| formula | experimental value | method | lowest optical phonon frequency at Γ (imaginary shown as negative) [cm⁻¹] | mean coefficient of linear thermal expansion at room temperature [×10⁻⁶ K⁻¹] | thermodynamic Grüneisen parameter γth at room temperature | Cp (300 K) [J/(mol K)] | entropy at 298.15 K [J/(mol K)] |
|---|---|---|---|---|---|---|---|
| rutile ZnF₂ | linear thermal expansion coefficient = 9.8 10⁻⁶/K, Grüneisen parameter = 0.97, heat capacity = 65.65 J/(mol K) (298.15 K), standard entropy = 73.68 J/(mol K) (298 K) | PBEsol | 58.08 | 6.925 | 0.738 | 65.52 | 76.56 |